First-principles data

At the MACE-MPA-0 (machine-learned potential) level, Ge6SiC (R3m) (uniaxial strain ε = -1% along [0001]) shows a softest optical mode frequency at q = 0 (negative if unstable) of 48.33 cm-1.

According to r²SCAN+rVV10 with HSE06 band edges, P3_121 IrGe4(10-10)/Pnma SrH2(001) (remark: this method failed a lab check: a barrier's change between two metals on one substrate) has an Ec − EF at the interface of 1.45 eV and an EF − Ev at the interface of 2.76 eV.

At the r²SCAN+SOC level, Ag3SbS4 (Pmn2_1) (remark: The undoped crystal's own electrons and holes change the coefficient by 10 μV/K or more up to 10¹⁸ per cm³ at 600 K and up to 10¹⁹ at 900 K, and the second set's often at heavier doping and lower temperature too. Those values, of which some even have their sign reversed, hang on the gap, and on giving electrons and holes the same relaxation time. r2SCAN usually makes a gap too narrow. HSE06 gives these bands a gap of 1.20 eV) shows a Seebeck coefficient at zero doping and 300 K with 1/τ(E) ∝ DOS(E) of -843 uV/K, a Seebeck coefficient at zero doping and 600 K with 1/τ(E) ∝ DOS(E) of -408 uV/K and a Seebeck coefficient at zero doping and 900 K with 1/τ(E) ∝ DOS(E) of -259 uV/K.

According to r²SCAN, BaCa2Zn (P4/mmm) has a minimum Ca–Zn interatomic distance of 3.21 angstrom and a shortest Ba–Ba bond length of 3.80 angstrom.

According to r²SCAN shifted to the HSE06 gap, Gd2OS2 (P21/c) has a long-wavelength limit of the optical refractive index n∞ of 2.40, an ε_inf of 5.77, a n(589 nm) of 2.51, a long-wavelength birefringence of 0.063, a birefringence at 589 nm of 0.074 and an Abbe number of 17.

According to GGA-PBEsol, LaCe2Sn3Bi6 (C2/m) has an average DOS within approximately ±0.4 eV of the Fermi level of 1.652 states/eV per atom.

At the r²SCAN+rVV10 with HSE06 band edges level, Sb(01-12)/1L InSe (remark: this method failed a lab check: a barrier's change between two contacts, against spectra) shows an Ec − EF at the interface of 0.298 eV and an EF − Ev at the interface of 2.114 eV.

According to r²SCAN+rVV10, SrHfTe3 (C2/m) (at 300 K) has a median free path of the heat carriers of 25 nm, a median vg (heat carriers) of 1.5 km s⁻¹ and a median lifetime of heat-carrying phonons of 16 ps.

At the r²SCAN level, Sc2NbO5 (P2_1/c) shows an atomic volume of 12 Å³/atom.

According to HSE, RbAg(NO3)2 (P2_1/c) has a computed VBM–CBM gap of 4.3 eV.

At the r²SCAN level, Fe4SnP12 (Im-3) shows a ⟨q_Bader⟩(Fe) of 0.40 e, a ⟨q_Bader⟩(Sn) of 1.00 e and a ⟨q_Bader⟩(P) of -0.22 e.

At the r²SCAN level, Ta2Tc (I4/mmm) shows an absolute value of eQV_zz/h at the technetium nucleus of 1.63 MHz and a highest Tc NQR frequency of 0.272 MHz.

According to r²SCAN+rVV10, amorphous Al54Hf26Si12La8 oxide (remark: a learned potential made the glass) has a mass density ρm of 5.26 g/cm³.

According to r²SCAN+rVV10, Ba2YAlSe5 (P-1) has a hole eff. mass (5° from ab-plane normal) of 0.37 m_0, a hole effective mass at 21° from the normal to the ac plane of 2.1 m_0 and an effective hole mass along a direction 8° from the a axis of 2.4 m_0.

According to r²SCAN+rVV10 with HSE06 band edges, a vanadium atom occupying an antimony lattice site in tetradymite-type Sb2Te2Se (R-3m) has an acceptor ionization energy (0/-) of 0.07 eV and a (0/-) acceptor level below the conduction band of 0.28 eV.

According to HSE12s, TaCuSi (P6_3/mmc) has a computed VBM–CBM gap of 0.0 eV.

At the r²SCAN+rVV10 level, a Fm-3m YP(100)/I23 Bi12GeO20(110) stack (remark: this method failed a lab check: work of separation) shows a work of separation W_sep of 0.87 J/m^2.

At the r²SCAN with HSE06 band edges level, a selenium vacancy in OsSbSe (P2_1/c) (remark: further charges may be stable) shows a no. of unpaired electrons for defect charge -1 of 1 and a no. of unpaired electrons for defect charge -2 of 0.00.

According to r²SCAN, PdAuSn4 (P2_1/c) has a reflectance (λ = 450 nm) of 69 %, a reflectance (λ = 550 nm) of 70 %, a reflectance (λ = 633 nm) of 70 % and a reflectance (λ = 650 nm) of 69 %.

According to r²SCAN+D3(BJ), Zr3Se4Te2 (P3m1) has an average DOS within approximately ±0.2 eV of the Fermi level of 0.154 states/eV per atom.

At the r²SCAN+U+rVV10 level, MnSn2(BO3)2 (C2/m) shows an antiferromagnetic ordering temperature of 3.1 K, a mean-field ordering temperature of 17 K and a TCW of -19 K.

According to r²SCAN+rVV10, NaGaTe2 (I4/mcm) (at a temperature of 300 K) has a median speed of the phonons responsible for heat conduction along the easiest heat-flow direction of 1.5 km s⁻¹ and a median lifetime of heat-carrying phonons along the direction of highest thermal conductivity of 3.8 ps.

At the LDA level, Al5N2Sb2P (Cm) (remark: doubtful: it includes the strain energy of another functional's geometry) shows a ΔHf of -0.5 eV atom⁻¹.

According to PBEsol+DMFT, AgCo (P4/mmm) has a maximum dynamically screened moment of a d shell in the paramagnetic state of 1.668 μ_B and a largest instantaneous d-electron local moment of 1.868 μ_B.